Compound; System; Method; Remark; Bilayer binding energy [J/m2]
indium(I) oxide; 2D sheet, 2L, parallel, top-layer In over bottom-layer O; rev-vdW-DF2; doubtful; 0.342